Computed values

- CZGSe (Cu2ZnGeSe4) (space group Fmm2, #42): PET-MAD-S 1.6 (machine-learned potential) unit-cell volume 699.0 Å³, number of atoms in the cell 32, volume per atom 21.84 Å³
- Cs3KLi2P2 (space group Pm, #6): PBEsol unit-cell volume 258.2 Å³, number of atoms in the cell 8, volume per atom 32.27 Å³